Simulation summary

We ran r²SCAN on orthorhombic AlGa$_{3}$NP$_{3}$ (#25) and found that its unit cell volume is 140.0 Å³, its number of atoms in the cell is 8 and its volume per atom is 17.50 Å³.
When rhombohedral Mo$_{3}$W$_{5}$ (#155) is calculated with EAM (force field), the unit-cell volume (hexagonal axes) is 398.6 Å³ and the number of formula units Z is 3.
We ran EAM (force field) on WFe2Al (P4/mmm) and found that its unit cell volume is 54.65 Å³ and its number of atoms in the cell is 4.
We ran r2SCAN+rVV10 on monoclinic BrCF$_{3}$ (#4) and found that its volume of the conventional unit cell is 167.5 Å³ and its number of atoms in the cell is 10.
We ran GGA-PBEsol on tetragonal Ag$_{2}$O$_{4}$U (#139) and found that its volume of the conventional unit cell is 210.1 Å³ and its number of formula units Z is 2.
When WSiC2 (P3m1) is calculated with PET-OMat-S (machine-learned potential), the unit-cell volume (4 atoms) is 46.98 Å³.
When GeSb2SeTe3 (R3m) is calculated with rev-vdW-DF2, the unit cell volume (hexagonal axes) is 624.9 Å³ and the number of atoms in the cell is 21.
When monoclinic BaCrCuF$_{6}$ (#5) is calculated with r²SCAN, the cell volume V is 285.4 Å³ and the number of atoms in the cell is 18.
We ran r2SCAN+D4 on monoclinic AgCl$_{2}$I (#12) and found that its cell volume (8 atoms) is 221.0 Å³.
When 2H-CSi (#186) is calculated with r²SCAN, the unit cell volume (Z = 2) is 41.36 Å³ and the volume per atom is 10.34 Å³.
We ran SevenNet-0 (machine-learned potential) on cubic LiPd$_{2}$ (#227) and found that its unit-cell volume is 414.6 Å³, its number of atoms in the cell is 24 and its volume per atom is 17.27 Å³.
We ran r2SCAN+rVV10 on monoclinic Mg$_{3}$MnTe$_{4}$ (#6) and found that its unit cell volume (Z = 1) is 264.7 Å³ and its volume per atom is 33.09 Å³.
We ran MACE-MPA-0 (machine-learned potential) on rhombohedral Pb$_{3}$Se$_{4}$Zn (#166) and found that its unit cell volume (hexagonal axes, Z = 3) is 648.4 Å³.
When tetragonal BiCaSn$_{2}$ (#123) is calculated with GGA-PBEsol, the unit cell volume (4 atoms) is 108.9 Å³.
When zinc-blende GaAs (F-43m) is calculated with r2SCAN+D3(BJ), the cell volume is 180.6 Å³ and the number of formula units Z is 4.
We ran SOGGA on orthorhombic HfTiZr$_{6}$ (#65) and found that its cell volume is 338.6 Å³, its number of formula units Z is 2 and its volume per atom is 21.17 Å³.
When orthorhombic Cr$_{2}$PdV (#40) is calculated with GGA-PBEsol, the unit cell volume is 201.4 Å³ and the number of formula units Z is 4.
When tetragonal Bi$_{2}$SSc$_{2}$Sr$_{2}$ (#139) is calculated with PET-MAD-S 1.6 (machine-learned potential), the unit cell volume is 413.0 Å³, the number of atoms in the cell is 14 and the volume per atom is 29.50 Å³.
When K4MnPtS4 (C2/c) is calculated with r²SCAN, the volume of the unit cell is 1006 Å³ and the number of atoms in the cell is 40.
When MgSb4Se7 (C2/m) is calculated with r2SCAN+rVV10, the conventional cell volume (24 atoms) is 646.1 Å³.
When triclinic BaCo$_{4}$N$_{2}$ (#2) is calculated with r²SCAN, the volume of the conventional unit cell is 597.7 Å³, the number of formula units Z is 6 and the volume per atom is 14.23 Å³.
When CrB-type BNb is calculated with GGA-PBE, the cell volume (8 atoms) is 91.76 Å³ and the volume per atom is 11.47 Å³.
When orthorhombic Ge$_{2}$NiY$_{3}$ (#62) is calculated with GGA-PBE, the unit cell volume (24 atoms) is 538.6 Å³.
We ran PBE+D3(BJ) on tetragonal CdO$_{2}$Sn (#129) and found that its unit cell volume (8 atoms) is 129.9 Å³.
We ran PET-OMat-S (machine-learned potential) on Nb3WAl2C2 (P3m1) and found that its unit-cell volume is 115.9 Å³ and its number of formula units Z is 1.
We ran r²SCAN on monoclinic GeIr$_{2}$Ni$_{8}$ (#12) and found that its unit-cell volume is 252.3 Å³, its number of formula units Z is 2 and its volume per atom is 11.47 Å³.
When TiHfTaSe6 (Cm) is calculated with r2SCAN+D3(BJ), the cell volume (18 atoms) is 413.9 Å³.
We ran r²SCAN on hexagonal NNb (#189) and found that its cell volume is 68.76 Å³ and its number of formula units Z is 3.
We ran GGA-PBE on OZn and found that its volume of the unit cell is 49.34 Å³ and its number of formula units Z is 2.
We ran r²SCAN on trigonal B$_{3}$InN$_{4}$ (#156) and found that its cell volume V is 63.87 Å³ and its number of atoms in the cell is 8.
When cubic HOU (#216) is calculated with r²SCAN, the cell volume (12 atoms) is 163.1 Å³.
We ran SevenNet-l3i5+D3(BJ) (machine-learned potential) on monoclinic CaMg$_{4}$O$_{6}$Sr (#5) and found that its conventional cell volume is 275.1 Å³ and its number of formula units Z is 2.